DFT results

compound, space group, functional, energy of formation [eV per atom]
Sc6IrZnO, F-43m, DFT (r2SCAN), -0.97
Mn4Co11Ge5, R-3m, DFT (r2SCAN), -0.23